First-principles data

rev-vdW-DF2 gives Ge2Te3 (R-3m) a volume of the conventional unit cell (hexagonal axes) of 409.6 Å³ and a number of formula units Z of 3. PBE gives Al4AsP3 (P-43m) a volume of the unit cell of 171.9 Å³ and a number of formula units Z of 1. PET-OMat-S (machine-learned potential) predicts that Cu2OSe (P-4m2) has a cell volume V (4 atoms) of 61.45 Å³. r²SCAN predicts that palladium has a cell volume V of 59.88 Å³, a number of atoms in the cell of 4 and a volume per atom of 14.97 Å³. MACE-MPA-0 (machine-learned potential) predicts that Ag2InGaGeO6 (C2) has a cell volume V of 316.4 Å³ and a number of atoms in the cell of 22. r²SCAN+rVV10 gives MgCd7Te16 (P-4) a cell volume of 798.0 Å³, a number of formula units Z of 1 and a volume per atom of 33.25 Å³. r²SCAN predicts that Ta3Ga (Cmcm) has a unit cell volume (Z = 4) of 273.6 Å³. r²SCAN predicts that Ba2Ag3P (Pmm2) has a unit cell volume of 169.1 Å³ and a number of formula units Z of 1. PBE predicts that TiSiC2 (R3m) has a unit cell volume (hexagonal axes) of 142.6 Å³ and a number of formula units Z of 3. PBE predicts that Sc3AlN4 (P-43m) has a volume of the conventional unit cell of 108.8 Å³, a number of formula units Z of 1 and a volume per atom of 13.60 Å³. r²SCAN predicts that hcp indium metal has a conventional cell volume of 52.88 Å³, a number of atoms in the cell of 2 and a volume per atom of 26.44 Å³. r²SCAN+U+rVV10 gives Cs2NaVBr6 (Fm-3m) a volume of the unit cell of 1270 Å³ and a number of formula units Z of 4. PET-OMat-S (machine-learned potential) gives normal spinel magnesium orthostannate a cell volume V of 652.0 Å³ and a number of formula units Z of 8. r²SCANh predicts that Fe2GeO4 (Fd-3m) has a unit cell volume of 590.8 Å³ and a number of atoms in the cell of 56. r²SCAN+U predicts that magnesium bismuthate (P4_2/mnm) has a unit cell volume of 229.0 Å³ and a number of atoms in the cell of 18. LDA gives ordered GeS0.5Se0.5 (P2_1/c) a volume of the conventional unit cell of 334.5 Å³ and a number of atoms in the cell of 16. r²SCAN gives Ba2CuMgSb2F14 (P-1) a conventional cell volume of 608.4 Å³, a number of atoms in the cell of 40 and a volume per atom of 15.21 Å³. GFN1-xTB (tight binding) gives GaAl2P3 (Immm) a cell volume V (Z = 2) of 212.2 Å³ and a volume per atom of 17.68 Å³. PBEsol gives TiSnO4 (C2) a unit cell volume of 565.6 Å³ and a number of atoms in the cell of 24. PBEsol predicts that Y2NiCoO6 (P-6m2) (remark: not the ground state) has a volume of the conventional unit cell of 118.1 Å³ and a number of formula units Z of 1. PBEsol predicts that TaNbP2 (P3m1) has a unit-cell volume of 75.02 Å³ and a number of formula units Z of 1. AM05 predicts that Au2In2C3 (R3m) has a cell volume V (hexagonal axes) of 348.3 Å³ and a number of atoms in the cell of 21. SG4 predicts that Sr2Zn2GeSn (P-6m2) has a conventional cell volume of 153.6 Å³ and a number of formula units Z of 1. PBEsol gives Sc5Ag4Sn (P4/mmm) a unit cell volume of 198.6 Å³ and a number of formula units Z of 1. vdW-DF2 gives B2 CoAl (Pm-3m) a unit cell volume of 24.12 Å³ and a number of atoms in the cell of 2. CHGNet 0.3.0 (machine-learned potential) predicts that KFeHf2O6 (Amm2) (remark: not the ground state) has a unit cell volume of 281.9 Å³ and a number of formula units Z of 2. HSE06+D3 gives kesterite CZGeS (I-4) a cell volume V of 290.2 Å³ and a number of atoms in the cell of 16. PBEsol gives cubic perovskite cesium cadmium tribromide a unit cell volume (Z = 1) of 164.9 Å³ and a volume per atom of 32.98 Å³. BLYP predicts that HfTi2N (Cmmm) has a unit cell volume of 123.4 Å³ and a number of atoms in the cell of 8. r²SCAN predicts that Y2Co9Si (Immm) has a volume of the conventional unit cell of 331.4 Å³, a number of formula units Z of 2 and a volume per atom of 13.81 Å³. PBE predicts that SrCaNH (F-43m) has a unit cell volume of 1152 Å³, a number of formula units Z of 16 and a volume per atom of 18.00 Å³. SevenNet-0 (machine-learned potential) gives Hf2Zr3VN6 (C2) a cell volume of 279.8 Å³ and a number of formula units Z of 2.